CdBr2 (R-3m) by r2SCAN+rVV10 => E_exfol 12.3 meV Å⁻², E_exf 56 meV per atom, IE (monolayer) 7.59 eV, E_vac − E_CBM (monolayer) 3.61 eV, overall nucleus-to-nucleus thickness of the 2D sheet 3.14 Å